Calculated properties

## K4Ru3Cl12 [R-3m]
r2SCAN+rVV10 results
formation energy per atom: -1.46 eV atom⁻¹

## TlSe-type thallium indium disulfide
r2SCAN meta-GGA results
formation energy per atom: -0.68 eV atom⁻¹